Computed values

| Formula | Space group | Case | Theory | Remark | Result |
|---|---|---|---|---|---|
| SrMg$_2$O$_3$ | Immm | electrons as charge carriers | r²SCAN with spin–orbit coupling | - | Seebeck coefficient at 600 K (doping 1e+18 per cm³) -479 μV/K; Seebeck coefficient at 600 K (doping 1e+19 per cm³) -285 μV/K; Seebeck coefficient at 600 K (doping 1e+20 per cm³) -122 μV/K; Seebeck coefficient at 600 K (doping 1e+21 per cm³) -51 μV/K |
| Bi2O2S | Pnnm | holes | HSE06 with spin–orbit coupling | - | Seebeck coefficient at 600 K (doping 1e+18 per cm³) 714 μV/K; Seebeck coefficient at 600 K (doping 1e+19 per cm³) 516 μV/K; Seebeck coefficient at 600 K (doping 1e+20 per cm³) 324 μV/K; Seebeck coefficient at 600 K (doping 1e+21 per cm³) 179 μV/K |
| BaZn2(BO3)2 | P212121 | holes | HSE06 with spin–orbit coupling | The holes are so heavy that they may hop rather than move in bands, which the calculation assumes | Seebeck coefficient at 600 K (doping 1e+18 per cm³) 846 μV/K; Seebeck coefficient at 600 K (doping 1e+19 per cm³) 648 μV/K; Seebeck coefficient at 600 K (doping 1e+20 per cm³) 449 μV/K; Seebeck coefficient at 600 K (doping 1e+21 per cm³) 248 μV/K |
| cubic rubidium magnesium trifluoride | - | electrons as charge carriers | r²SCAN with spin–orbit coupling | - | Seebeck coefficient at 600 K (doping 1e+18 per cm³) -488 μV/K; Seebeck coefficient at 600 K (doping 1e+19 per cm³) -292 μV/K; Seebeck coefficient at 600 K (doping 1e+20 per cm³) -119 μV/K |
| Ag$_3$TaSe$_2$S$_2$ | Cmm2 | electrons as charge carriers | r²SCAN with spin–orbit coupling | - | Seebeck coefficient at 600 K (doping 1e+18 per cm³) -707 μV/K; Seebeck coefficient at 600 K (doping 1e+19 per cm³) -509 μV/K; Seebeck coefficient at 600 K (doping 1e+20 per cm³) -312 μV/K; Seebeck coefficient at 600 K (doping 1e+21 per cm³) -118 μV/K |
| ScAl2CON | R-3m | holes | r²SCAN with spin–orbit coupling | The undoped crystal's own electrons and holes change the coefficient by 10 μV/K or more up to 10¹⁹ per cm³ at 600 K and up to 10²⁰ at 900 K, and the second set's often at heavier doping and lower temperature too. Those values hang on the gap, and on giving electrons and holes the same relaxation time. r2SCAN usually makes a gap too narrow. HSE06 gives these bands a gap of 1.08 eV | Seebeck coefficient at 600 K (doping 1e+18 per cm³) 260 μV/K; Seebeck coefficient at 600 K (doping 1e+19 per cm³) 343 μV/K; Seebeck coefficient at 600 K (doping 1e+20 per cm³) 183 μV/K; Seebeck coefficient at 600 K (doping 1e+21 per cm³) 30 μV/K |
| Zn$_2$GeSiN$_4$ | I$\bar{4}$ | p-type carriers | HSE06 with spin–orbit coupling | - | Seebeck coefficient at 600 K (doping 1e+18 per cm³) 829 μV/K; Seebeck coefficient at 600 K (doping 1e+19 per cm³) 631 μV/K; Seebeck coefficient at 600 K (doping 1e+20 per cm³) 433 μV/K; Seebeck coefficient at 600 K (doping 1e+21 per cm³) 238 μV/K |
| MgZnO$_2$ | Pmc2$_1$ | p-type carriers | HSE06 with spin–orbit coupling | - | Seebeck coefficient at 600 K (doping 1e+18 per cm³) 806 μV/K; Seebeck coefficient at 600 K (doping 1e+19 per cm³) 608 μV/K; Seebeck coefficient at 600 K (doping 1e+20 per cm³) 410 μV/K; Seebeck coefficient at 600 K (doping 1e+21 per cm³) 218 μV/K |
| jeremejevite (Al$_6$(BO$_3$)$_5$F$_3$) | - | p-type carriers | HSE06 with spin–orbit coupling | The holes are so heavy that they may hop rather than move in bands, which the calculation assumes | Seebeck coefficient at 600 K (doping 1e+18 per cm³) 819 μV/K; Seebeck coefficient at 600 K (doping 1e+19 per cm³) 620 μV/K; Seebeck coefficient at 600 K (doping 1e+20 per cm³) 422 μV/K; Seebeck coefficient at 600 K (doping 1e+21 per cm³) 227 μV/K |
| BiMgO$_3$ | R3 | electrons as charge carriers | r²SCAN with spin–orbit coupling | The undoped crystal's own electrons and holes change the coefficient by 10 μV/K or more up to 10¹⁸ per cm³ at 900 K, and the second set's often at heavier doping and lower temperature too. Those values hang on the gap, and on giving electrons and holes the same relaxation time. r2SCAN usually makes a gap too narrow. HSE06 gives these bands a gap of 1.97 eV | Seebeck coefficient at 600 K (doping 1e+18 per cm³) -635 μV/K; Seebeck coefficient at 600 K (doping 1e+19 per cm³) -437 μV/K; Seebeck coefficient at 600 K (doping 1e+20 per cm³) -245 μV/K; Seebeck coefficient at 600 K (doping 1e+21 per cm³) -90 μV/K |
| KLi2As | Pmmn | electrons | HSE06 with spin–orbit coupling | - | Seebeck coefficient at 600 K (doping 1e+18 per cm³) -415 μV/K; Seebeck coefficient at 600 K (doping 1e+19 per cm³) -224 μV/K; Seebeck coefficient at 600 K (doping 1e+20 per cm³) -80 μV/K |
| thoreaulite (SnTa$_2$O$_6$) | - | electrons as charge carriers | r²SCAN with spin–orbit coupling | - | Seebeck coefficient at 600 K (doping 1e+18 per cm³) -762 μV/K; Seebeck coefficient at 600 K (doping 1e+19 per cm³) -563 μV/K; Seebeck coefficient at 600 K (doping 1e+20 per cm³) -364 μV/K; Seebeck coefficient at 600 K (doping 1e+21 per cm³) -163 μV/K |
| AgRhSe$_2$ | R$\bar{3}$m | p-type carriers | HSE06 with spin–orbit coupling | - | Seebeck coefficient at 600 K (doping 1e+18 per cm³) 556 μV/K; Seebeck coefficient at 600 K (doping 1e+19 per cm³) 407 μV/K; Seebeck coefficient at 600 K (doping 1e+20 per cm³) 221 μV/K; Seebeck coefficient at 600 K (doping 1e+21 per cm³) 88 μV/K |
| Sr$_2$Ca$_2$Bi$_2$S | I4/mmm | p-type carriers | r²SCAN with spin–orbit coupling | The undoped crystal's own electrons and holes change the coefficient by 10 μV/K or more up to 10¹⁸ per cm³ at 900 K, and the second set's often at heavier doping and lower temperature too. Those values hang on the gap, and on giving electrons and holes the same relaxation time. r2SCAN usually makes a gap too narrow | Seebeck coefficient at 600 K (doping 1e+18 per cm³) 471 μV/K; Seebeck coefficient at 600 K (doping 1e+19 per cm³) 284 μV/K; Seebeck coefficient at 600 K (doping 1e+20 per cm³) 137 μV/K; Seebeck coefficient at 600 K (doping 1e+21 per cm³) 31 μV/K |
| SrCaZnAs$_2$ | Cmc2$_1$ | p-type carriers | r²SCAN with spin–orbit coupling | The undoped crystal's own electrons and holes change the coefficient by 10 μV/K or more up to 10¹⁸ per cm³ at 900 K, and the second set's often at heavier doping and lower temperature too. Those values hang on the gap, and on giving electrons and holes the same relaxation time. r2SCAN usually makes a gap too narrow. HSE06 gives these bands a gap of 1.24 eV | Seebeck coefficient at 600 K (doping 1e+18 per cm³) 533 μV/K; Seebeck coefficient at 600 K (doping 1e+19 per cm³) 339 μV/K; Seebeck coefficient at 600 K (doping 1e+20 per cm³) 171 μV/K; Seebeck coefficient at 600 K (doping 1e+21 per cm³) 68 μV/K |
| Mg$_2$AuGaSe$_4$ | I$\bar{4}$2m | electrons as charge carriers | r²SCAN with spin–orbit coupling | - | Seebeck coefficient at 600 K (doping 1e+18 per cm³) -343 μV/K; Seebeck coefficient at 600 K (doping 1e+19 per cm³) -162 μV/K; Seebeck coefficient at 600 K (doping 1e+20 per cm³) -51 μV/K |
| ZnInAlTeSe$_3$ | P1 | electrons as charge carriers | HSE06 with spin–orbit coupling | - | Seebeck coefficient at 600 K (doping 1e+18 per cm³) -373 μV/K; Seebeck coefficient at 600 K (doping 1e+19 per cm³) -188 μV/K; Seebeck coefficient at 600 K (doping 1e+20 per cm³) -86 μV/K |
| Ag$_3$Sc(AsO$_4$)$_2$ | C2/m | electrons as charge carriers | r²SCAN with spin–orbit coupling | - | Seebeck coefficient at 600 K (doping 1e+18 per cm³) -464 μV/K; Seebeck coefficient at 600 K (doping 1e+19 per cm³) -270 μV/K; Seebeck coefficient at 600 K (doping 1e+20 per cm³) -104 μV/K |
| MgCdSe$_2$ | Pmc2$_1$ | electrons as charge carriers | HSE06 with spin–orbit coupling | - | Seebeck coefficient at 600 K (doping 1e+18 per cm³) -360 μV/K; Seebeck coefficient at 600 K (doping 1e+19 per cm³) -175 μV/K; Seebeck coefficient at 600 K (doping 1e+20 per cm³) -54 μV/K |
| KNbO3 | Amm2 | holes | HSE06 with spin–orbit coupling | - | Seebeck coefficient at 600 K (doping 1e+18 per cm³) 785 μV/K; Seebeck coefficient at 600 K (doping 1e+19 per cm³) 587 μV/K; Seebeck coefficient at 600 K (doping 1e+20 per cm³) 389 μV/K; Seebeck coefficient at 600 K (doping 1e+21 per cm³) 195 μV/K |
| Cu2MgSnSe4 | P-42m | electrons | r²SCAN with spin–orbit coupling | The undoped crystal's own electrons and holes change the coefficient by 10 μV/K or more up to 10¹⁹ per cm³ at 300 K, up to 10²⁰ at 600 K and up to 10²⁰ at 900 K, and the second set's often at heavier doping and lower temperature too. Those values, of which some even have their sign reversed, hang on the overlap, and on giving electrons and holes the same relaxation time. r2SCAN can close a real gap. HSE06 gives these bands a gap of 0.40 eV | Seebeck coefficient at 600 K (doping 1e+18 per cm³) -3 μV/K; Seebeck coefficient at 600 K (doping 1e+19 per cm³) -10 μV/K; Seebeck coefficient at 600 K (doping 1e+20 per cm³) -59 μV/K |
| Ag$_2$InGaTe$_2$Se$_2$ | C2 | electrons as charge carriers | r²SCAN with spin–orbit coupling | The undoped crystal's own electrons and holes change the coefficient by 10 μV/K or more up to 10¹⁸ per cm³ at 900 K, and the second set's often at heavier doping and lower temperature too. Those values hang on the gap, and on giving electrons and holes the same relaxation time. r2SCAN usually makes a gap too narrow. HSE06 gives these bands a gap of 0.99 eV | Seebeck coefficient at 600 K (doping 1e+18 per cm³) -272 μV/K; Seebeck coefficient at 600 K (doping 1e+19 per cm³) -115 μV/K |
| BaSn$_2$O$_3$ | C2/c | electrons as charge carriers | r²SCAN with spin–orbit coupling | - | Seebeck coefficient at 600 K (doping 1e+18 per cm³) -641 μV/K; Seebeck coefficient at 600 K (doping 1e+19 per cm³) -443 μV/K; Seebeck coefficient at 600 K (doping 1e+20 per cm³) -245 μV/K; Seebeck coefficient at 600 K (doping 1e+21 per cm³) -63 μV/K |
| M'-yttrium orthotantalate | - | electrons as charge carriers | HSE06 with spin–orbit coupling | - | Seebeck coefficient at 600 K (doping 1e+18 per cm³) -718 μV/K; Seebeck coefficient at 600 K (doping 1e+19 per cm³) -520 μV/K; Seebeck coefficient at 600 K (doping 1e+20 per cm³) -324 μV/K; Seebeck coefficient at 600 K (doping 1e+21 per cm³) -144 μV/K |